Simulation summary

With r²SCAN+U, we obtain for strontium manganese titanium oxide (Sr3MnTiO7) [I4mm] an elastic constant C11 of 294 GPa, an elastic constant C12 of 82.4 GPa, an elastic constant C13 of 87.5 GPa, an elastic constant C33 of 272 GPa, an elastic constant C44 of 84.5 GPa and an elastic constant C66 of 106 GPa.
With DFT (r2SCAN), we obtain for ThRuAsN [P4/nmm] a σ_abs/V for a small spherical nanoparticle in water at λ = 400–700 nm of 13 μm²/μm³ and a σ_abs/V for a small spherical nanoparticle in water at λ = 700–1350 nm of 2.6 μm²/μm³.
With DFT (r2SCAN), we obtain for MgAg9Ga2 intermetallic [P4/mmm] a G of 22.8 GPa, an E-modulus of 63.2 GPa, a Poisson's coefficient ν of 0.39, a D_calc of 9.18 g/cm^3, a hydrostatic bulk modulus of 94.1 GPa and a Ranganathan–Ostoja-Starzewski anisotropy index of 4.3.
Calculations on Fm-3m ZrN(100) on Imm2 SrSi6N8(100) with r²SCAN+rVV10 with HSE06 band edges (remark: this method failed a lab check: a barrier's change between two metals on one substrate) yield a ΦBn of 1.22 eV and a ΦBp of 3.22 eV.
Calculations on Cu2HfTe2Se [C2/m] with DFT (r2SCAN) yield a m*_DOS (electrons) of 1.4 m0, an electron effective density of states (Nc) at room temperature of 4.2e+19 cm^-3, a ΔE to next CB of 0.37 eV, a hole effective mass of 0.36 m0, a density of states effective mass of holes of 0.60 m0 and a valence band effective density of states Nv at room temperature of 1.2e+19 cm^-3.
Calculations on barium yttrium manganese oxide (Ba5Y8Mn4O21) [I4/m] with r²SCAN+U and HSE06 yield a high-frequency dielectric constant of 4.04, an ε_ionic of 15.2, an index of refraction of 2.01, a birefringence Δn of 0.019, a normal-incidence reflectance below the band gap of 0.113 and an electronic part of the polarisability (αel) of 66.5 Å³ per formula unit.
Calculations on Co2NiAl9 [Immm] with DFT (r2SCAN) yield an EFG tensor eigenvalue Vzz for Ni of -1.60 ×10²¹ V/m², an electric field gradient asymmetry η at the nickel nucleus of 0.52, a Ni quadrupolar coupling magnitude of 6.27 MHz and a highest nuclear quadrupole resonance frequency of nickel of 3.27 MHz.
With r²SCAN+rVV10, we obtain for a neutral zinc-on-sulfur antisite (Zn_S) in gunningite (H2ZnSO5) (36-atom simulation cell, with respect to the elemental phases) an energy of formation of 9.3 eV.
Calculations on Ca2GeS4 [Pnma] with G₀W₀@r²SCAN, with spin-orbit coupling where it matters, at 300 K yield a valence-band density of states mass from G₀W₀ of 1.99 m0.
Calculations on FeIr3 intermetallic [P2/m] with optB88-vdW yield a magnetization M of 0.0 Bohr magnetons per atom.
Calculations on C3H9N3O2 [P2_12_12_1] with hybrid DFT (HSE06) yield a computed min. direct gap of 6.35 eV and a computed Eg^SOC of 6.35 eV.
Calculations on manganese iron rhodium germanide (MnFeRhGe) [Pmn2_1] with DFT (r2SCAN) yield a magnetization M of 0.0 Bohr magnetons per atom.
Calculations on Zr2Ni3Ga intermetallic [P6_3/mmc] with DFT (r2SCAN) yield a Drude plasma frequency of 3.03 eV, a square root of the mean-square Fermi velocity of 2.69 ×10⁵ m/s, a ρλ of 15.5 ×10⁻¹⁶ Ω m², an ωp,min of 2.93 eV, a highest plasma frequency ωp in any direction of 3.22 eV and an electrical resistivity times electron mean free path (ρ·λ) for transport along the best axis of 15.3 ×10⁻¹⁶ Ω m².
Calculations on Ca2Al(OH)6Br·2H2O [P-1] with r²SCAN+rVV10 yield a m*h (14° off [110]) of 5.3 m0, a m*h (20° off [1−10]) of 7.6 m0 and a m*h (17° off [1−1−1]) of 27 m0.
With r²SCAN+rVV10, we obtain for beta-LiAlH4 an elastic constant C16 of 2.3 GPa.
With DFT (r2SCAN), we obtain for Ca2Pd3AgAl4 intermetallic [P-4m2] a heat of formation of -0.7 eV atom⁻¹.
With r²SCAN+rVV10, we obtain for Ba2SrZn2Ge2 [R-3m] an electronic DOS at the Fermi energy of 0.41 per eV per atom.
Calculations on In7GaGeP7 [P1] (dopants on mutually distant sites) with mBEEF (remark: doubtful: it includes the strain energy of another functional's geometry) yield an energy change ΔE on forming the pair from isolated defects of -0.001 eV.
With r²SCAN+rVV10, we obtain for cesium neodymium zinc telluride (CsNdZnTe3) [Cmcm] a heat of formation of -1.3 eV atom⁻¹.
Calculations on Ta3MoAu2 intermetallic [Amm2] with PET-OMat-S (machine-learned potential) yield a volume of 17 Å³ per atom.
With hybrid DFT (HSE06), we obtain for ordered Ba0.5Ca0.5C2N2S2 [C2] a lowest Γ-point phonon frequency excluding acoustic modes (imaginary reported as negative) of 43.07 cm^-1.
Calculations on calcium tantalum oxide (CaTa4O11) [P6_322] with HSE06+D3 yield a heat of formation of -3.0 eV atom⁻¹.
Calculations on Ti2Co3Ga [R-3m] with DFT (PBEsol) yield an elastic stiffness constant C33 of 356.5 GPa, an elastic stiffness constant C44 of 82.51 GPa, an isotropic Poisson ratio (VRH) of 0.285, a longitudinal wave velocity of the polycrystalline aggregate of 6.661 km/s, a vt (polycrystal) of 3.650 km/s and an elastic-constant Debye temperature TD of 523.8 K.
Calculations on F-43m BP(110) on P213 ZrOS(110) with r²SCAN+rVV10 with HSE06 band edges yield a hole barrier from BP into ZrOS of 1.85 eV and an electron barrier from ZrOS into BP of 0.31 eV.
With r²SCAN+rVV10 and r²SCAN, we obtain for Cr2TiO8 [C2/c] an electron–LO-phonon coupling constant αe of 5.40, an electron polaron binding energy of 378 meV and a mean LO phonon frequency ωLO of 65 meV.
With rVV10, we obtain for C10H7Sb3 [P-1] a cell length a of 7.694 Å, a lattice constant b of 7.952 Å, a c of 10.66 Å, a D_calc of 2.735 g/cm^3, an average nearest-neighbor distance ⟨dNN⟩ of 1.360 Å and a shortest C–neighbor distance in the first coordination shell of 1.090 Å.
With r²SCAN+rVV10 with HSE06 band edges, we obtain for a film of HfSe2(0001) on ScAlN2(110) [wurtzite (10-10)] a hole barrier from HfSe2 into ScAlN2 of -0.173 eV and an electron barrier from ScAlN2 into HfSe2 of -3.38 eV.
With DFT (r2SCAN), we obtain for CaZrO3 [R-3c] a heat of formation of -3.6 eV atom⁻¹. Experimentally, CaZrO3 (Pnma) has a formation enthalpy of -1765.2 kJ/mol (298 K).
With DFT (r2SCAN), we obtain for Ag3Ga5 intermetallic [Imm2] a mean atoms-in-molecules (AIM) basin volume for Ag of 18.5 Å³ and a mean atoms-in-molecules (AIM) basin volume for Ga of 17.4 Å³.
Calculations on Pt5Cu intermetallic [Cmmm] with DFT (r2SCAN) yield a bulk elastic modulus of 255 GPa.
With r²SCAN+rVV10, we obtain for ScH2Br [R-3m] (T/K = 300) a cubic anharmonic force as a percentage of the harmonic force at classical thermal displacements of 18, a percentage contribution of four-phonon processes to the scattering of heat-carrying phonons of 6 and a percentage of κ_lat carried by phonon coherences of 3.
Calculations on strontium chromium nitride (SrCrN3) [P2_1/m] with DFT (r2SCAN) yield a Sr 4d contribution to N(EF) in states per eV per Sr atom of 0.028, a Cr 3d contribution to N(EF) in states per eV per Cr atom of 0.29 and a N 2p contribution to N(EF) in states per eV per N atom of 0.090.